First-principles data

## AgIn3P2Se2 (P-4m2, #115)
HSE06+D3 results
cell volume: 206.6 Å³
number of formula units Z: 1

## F6MgPb (Fm-3m, #225)
optB88-vdW results
volume of the conventional unit cell: 554.3 Å³
number of formula units Z: 4

## In2Te4Zn (I-4, #82)
DFT (r2SCAN) results
unit cell volume (Z = 2): 480.8 Å³

## O4SiSr2 (I4/mmm, #139)
MACE-MPA-0+D3(BJ) (machine-learned potential) results
volume of the conventional unit cell: 169.0 Å³
number of formula units Z: 2
volume per atom: 12.07 Å³

## Sc2PdPt (P4/mmm)
DFT (r2SCAN) results
volume of the unit cell: 71.00 Å³
number of formula units Z: 1

## AlCNb2 (R-3m, #166)
DFT (PBEsol) results
unit cell volume (hexagonal axes, 12 atoms): 174.8 Å³

## BaPb2CdBr8 (P2/m)
r2SCAN+rVV10 results
cell volume V: 426.7 Å³
number of formula units Z: 1
volume per atom: 35.56 Å³

## LiS (P-6m2, #187)
DFT (PBEsol) results
cell volume V (4 atoms): 65.46 Å³